{"formula": "MgPd4As2", "sg": "P42/mnm", "xc": "r2SCAN meta-GGA", "net moment per formula unit [μB]": 0.00}
{"formula": "MnSn₃Ge₈Te₁₂", "sg": "Cm", "xc": "r²SCAN+rVV10", "remark": "the magnetic order is undecided", "net magnetic moment per f.u. [μ_B]": 0.00}
{"formula": "lithium lanthanum iodide LiLaI₂", "sg": "P6̄m2", "xc": "r2SCAN meta-GGA", "net magnetic moment [μB per formula unit]": 0.00}
{"formula": "intermetallic TiNi₃Zn₂", "sg": "P4/mmm", "xc": "r2SCAN meta-GGA", "net magnetisation [μB per formula unit]": 0.55}
{"formula": "LuNiO3", "sg": "Pnma", "xc": "r2SCAN meta-GGA", "total magnetic moment [μB per formula unit]": 1.0}
{"formula": "lanthanum ruthenium silicide LaRu₂Si", "sg": "Cmcm", "xc": "r²SCAN+rVV10", "net magnetic moment per f.u. [μ_B]": 0.00}
{"formula": "MnFe3O5", "sg": "Cmcm", "xc": "r²SCAN+U", "magnetic moment per formula unit [μB]": 0.00}
{"formula": "lead manganese chloride PbMn₂Cl₆", "sg": "P3̄1m", "xc": "r2SCAN meta-GGA", "remark": "other calculations of this phase find no net moment", "net magnetic moment [μB per formula unit]": 10.00}
{"formula": "CaCl2", "sg": "Pbcn", "xc": "r²SCAN+rVV10", "total magnetic moment [μB/formula unit]": 0.00}
{"formula": "scandium thallium boride Sc₁₁Tl₂B₂₀", "sg": "P6̄m2", "xc": "r2SCAN meta-GGA", "net magnetic moment [μB per formula unit]": 0.00}
{"formula": "PbVOF5", "sg": "Ima2", "xc": "GGA-PBE", "total spin moment per formula unit [μB]": 0.00}
{"formula": "Co₂Si (dicobalt silicide)", "sg": "Pnma", "xc": "r²SCAN+D4", "magnetic moment per formula unit [μB]": 1.51}
{"formula": "beryllium manganese oxide BeMnO₃", "sg": "Fddd", "xc": "r²SCAN+U", "total spin moment [μB/formula unit]": 0.00}
{"formula": "scandium molybdenum nitride Sc₇MoN₈", "sg": "P4/mmm", "xc": "GGA-PBEsol", "magnetic moment [μB per formula unit]": 0.00}
{"formula": "LaPdAuSnGe", "sg": "P4/nmm", "xc": "r2SCAN meta-GGA", "magnetic moment [μB per formula unit]": 0.00}
{"formula": "FeRuGa", "sg": "P1", "xc": "r2SCAN meta-GGA", "remark": "another spin order may be lower", "magnetic moment [μB/formula unit]": 2.74}
{"formula": "intermetallic Sc₂RuAl", "sg": "Fm3̄m", "xc": "r2SCAN meta-GGA", "total spin moment per formula unit [μB]": 0.00}
{"formula": "half-Heusler LiInGe", "xc": "r2SCAN meta-GGA", "magnetic moment [μB/formula unit]": 0.00}
{"formula": "intermetallic ScOs₅Al₇", "sg": "I4mm", "xc": "r2SCAN meta-GGA", "total magnetic moment [μB/formula unit]": 0.00}
{"formula": "Cu₃MnSe₂S₂", "sg": "Cmm2", "xc": "optB88-vdW", "remark": "other calculations of this phase find no net moment", "net moment per formula unit [μB]": 2.01}
{"formula": "CaF2", "sg": "P42/mnm", "xc": "HSE06 hybrid DFT", "net magnetic moment per f.u. [μ_B]": 0.00}
{"formula": "sodium niobium selenide NaNbSe₂", "sg": "P6₃/mmc", "xc": "r²SCAN+rVV10", "total spin moment per formula unit [μB]": 0.00}
{"formula": "intermetallic Co₂ZnSn", "sg": "Fm3̄m", "xc": "optB88-vdW", "net moment [μB/formula unit]": 0.39}
{"formula": "Rb₂MnI₅Br", "sg": "I4mm", "xc": "GGA-PBEsol", "remark": "another spin order may be lower", "net moment per formula unit [μB]": 3.09}
{"formula": "potassium mercury cadmium fluoride KHgCdF₆", "sg": "P312", "xc": "r2SCAN meta-GGA", "total spin moment per formula unit [μB]": 1.00}
{"formula": "C38-type manganese aluminum germanide", "xc": "GGA-PBEsol", "net magnetic moment [μB per formula unit]": 1.73}
{"formula": "magnesium hafnium oxide MgHfO₂", "sg": "P6₃/mmc", "xc": "r2SCAN meta-GGA", "total magnetic moment per formula unit [μB]": 0.00}
{"formula": "intermetallic Ca₂Ni₃Zn₁₄", "sg": "R3̄m", "xc": "r2SCAN meta-GGA", "magnetic moment [μB/formula unit]": 0.00}
{"formula": "hafnium titanium chromium carbide HfTi₂CrC₄", "sg": "C2/m", "xc": "r2SCAN meta-GGA", "remark": "another spin order may be lower", "magnetic moment [μB per formula unit]": 1.85}
{"formula": "KLiZnS2", "sg": "I-4m2", "xc": "r2SCAN meta-GGA", "net magnetisation [μB per formula unit]": 0.00}
{"formula": "strontium iron platinum oxide Sr₂FePtO₆", "sg": "P2₁/c", "xc": "r2SCAN meta-GGA", "total spin moment [μB/formula unit]": 0.00}
{"formula": "spinel MnFe2O4", "sg": "Fd-3m", "xc": "PBE+U", "total spin moment [μB per formula unit]": 5.00}